Calculated properties

With a search for surface states (r²SCAN), we obtain for ZnAlAsSe [#31] a theoretical part of the gap that surface states fill of 0.01 eV, a theoretical reach of filled surface states into the gap of 0.01 eV and a theoretical reach of empty surface states into the gap of 0.00 eV.